* NbPt7 (space group P-1, triclinic): PBEsol conventional cell volume 121.6 Å³, number of atoms in the cell 8
* MgFe5V6O24 (space group P1, triclinic): r²SCAN+U cell volume 466.6 Å³, number of formula units Z 1, volume per atom 12.96 Å³
* Ag8MgAl7O16 (space group P-3m1, trigonal): r²SCANh cell volume 353.0 Å³, number of formula units Z 1
* GaB2N2P (space group Cm, monoclinic): rVV10 unit cell volume 165.5 Å³, number of formula units Z 2
* Ga4N2PAs (space group I-42m, tetragonal): SG4 cell volume (16 atoms) 252.5 Å³, volume per atom 15.78 Å³
* KPbAcCl6 (space group P42nm, tetragonal): r²SCAN+rVV10 unit cell volume 631.8 Å³, number of formula units Z 2
* Cs2PbF6 (space group Fm-3m, cubic): HSEsol volume of the unit cell 784.1 Å³, number of formula units Z 4
* TbAu2Si2 (space group I4/mmm, tetragonal): PET-OMat-S (machine-learned potential) unit-cell volume 186.8 Å³, number of formula units Z 2
* SrAl2B2O7 (space group R32, rhombohedral): MACE-MPA-0 (machine-learned potential) unit cell volume (hexagonal axes, Z = 3) 515.4 Å³, volume per atom 14.32 Å³
* Sc2Ru3Sn (space group C2/m, monoclinic): r²SCAN conventional cell volume 194.7 Å³, number of atoms in the cell 12, volume per atom 16.23 Å³
* InGaAl2P4 (space group Pm, monoclinic): LDA cell volume 168.8 Å³, number of formula units Z 1, volume per atom 21.09 Å³
* AuB3 (space group P-6m2, hexagonal): PET-OMat-S (machine-learned potential) cell volume (Z = 1) 38.20 Å³
* LaLuO3 (space group P-6m2): r²SCAN cell volume V 99.91 Å³, number of atoms in the cell 5
* cubic HfO2 (space group Fm-3m, cubic): PBEsol volume of the unit cell (12 atoms) 128.5 Å³
* Pb2GaSbO6 (space group P4/mmm): optB88-vdW unit cell volume 128.8 Å³, number of formula units Z 1
* Sr2Ge (space group P63/mmc, hexagonal): PBEsol cell volume (6 atoms) 185.9 Å³
* Sr3Ir4Sn4 (space group I-43m, cubic): PBE cell volume V 545.8 Å³, number of formula units Z 2
* Fe6Pd8CoNi (space group Cmmm): SevenNet-l3i5 (machine-learned potential) volume of the unit cell (32 atoms) 438.2 Å³, volume per atom 13.69 Å³
* LiHgBr3 (space group C2/m, monoclinic): optB88-vdW volume of the unit cell 577.5 Å³, number of formula units Z 4, volume per atom 28.88 Å³
* Zr3Ni4As2Sb2 (space group I-42m, tetragonal): r²SCAN conventional cell volume (Z = 2) 412.9 Å³
* ZrSiO4 (space group I41/amd, tetragonal): PBE+D3 volume of the conventional unit cell 264.5 Å³, number of formula units Z 4
* NaLiNi2O3 (space group P212121, orthorhombic): PBE+U volume of the conventional unit cell 323.1 Å³, number of atoms in the cell 28
* CdGeBi2 (space group P-4m2, tetragonal): PBE unit cell volume (Z = 1) 116.7 Å³
* Cd5ZnO6 (space group C2/m, monoclinic): SevenNet-0 (machine-learned potential) cell volume 314.8 Å³, number of formula units Z 2